Compound, Symmetry, Method, Result
Zr2TaC3, "Immm, #71", r²SCAN+D3(BJ)-ATM, conventional cell volume 146.9 Å³; number of formula units Z 2
Ru2Ni2GeSi, "P-6m2, #187", GGA-PBE, conventional cell volume 75.46 Å³; number of atoms in the cell 6; volume per atom 12.58 Å³
Co4PdCu, "P-6, #174", GGA-PBEsol, conventional cell volume 68.06 Å³; number of formula units Z 1
Ta3Mo5, "R-3m, #166", r2SCAN meta-GGA, "conventional cell volume (hexagonal axes, 24 atoms) 393.1 Å³"
Ni3Rh2AgGa4Bi, "P4/nmm, #129", r2SCAN meta-GGA, conventional cell volume (22 atoms) 319.7 Å³
CoAl8, "I4/mmm, #139", GGA-PBEsol, conventional cell volume (Z = 2) 269.0 Å³
BaSrHf2O6, R3m, GGA-PBEsol, conventional cell volume (hexagonal axes) 423.6 Å³; number of formula units Z 3
Rb3Na2NpO6, "C2/m, #12", r2SCAN meta-GGA, conventional cell volume (Z = 2) 403.4 Å³